Computed values

With MACE-MPA-0 (machine-learned potential), we obtain for Sr2HfRuO6 (I4/m) a volume of the conventional unit cell (20 atoms) of 265.4 Å³. With GGA-PBEsol, we obtain for Pt3Cd3In2 (Pmm2) a volume of the conventional unit cell of 143.5 Å³ and a number of atoms in the cell of 8. Calculations on Zr2NTe (P6_3/mmc) with r²SCAN yield a volume of the conventional unit cell of 141.9 Å³, a number of atoms in the cell of 8 and a volume per atom of 17.73 Å³. With GGA-PBEsol, we obtain for HgCdSe2 (Pmc2_1) a volume of the conventional unit cell of 228.0 Å³, a number of formula units Z of 2 and a volume per atom of 28.50 Å³.